Calculated properties

Calculations on ZnInAsTe in No. 160 with AMSET without the carriers' screening of phonons (r2SCAN's bands fitted to HSE06's, with spin-orbit coupling) yield a Seebeck coefficient with 10¹⁹ electrons per cm³ at 900 K by AMSET of -137 μV/K, a rate at which polar phonons scatter electrons in the pure crystal at 900 K of 38.6 per ps, a share of polar phonons in the pure crystal's scattering of electrons at 900 K of 92 % and a conductivity with 10¹⁹ electrons per cm³ at 900 K by AMSET of 442 S/cm.

With AMSET without the carriers' screening of phonons (r2SCAN's bands fitted to HSE06's, with spin-orbit coupling), we obtain for V2O5 in No. 85 (temperature: 900, bands: hse06, carriers: electrons, doping: 19) a Seebeck coefficient with 10¹⁹ electrons per cm³ at 900 K by AMSET of -511 μV/K, a peak power factor with electrons at 900 K by AMSET of 4.9 μW/(cm K²), a peak power factor with electrons at 900 K by AMSET along the best axis of 7.3 μW/(cm K²), a ratio of the best axis's peak power factor with electrons at 900 K by AMSET to the worst axis's at that doping of 69.8 and a peak figure of merit with electrons at 900 K for an assumed lattice of 0.36.

Calculations on BaPo in P63/mmc (temperature: 900, bands: hse06, carriers: electrons, doping: 19) with AMSET without the carriers' screening of phonons (r2SCAN's bands fitted to HSE06's, with spin-orbit coupling) yield a Seebeck coefficient with 10¹⁹ electrons per cm³ at 900 K by AMSET of -451 μV/K, a peak power factor with electrons at 900 K by AMSET of 11.5 μW/(cm K²), a peak power factor with electrons at 900 K by AMSET along the best axis of 12.8 μW/(cm K²), a ratio of the best axis's peak power factor with electrons at 900 K by AMSET to the worst axis's at that doping of 1.4 and a peak figure of merit with electrons at 900 K for an assumed lattice of 0.68.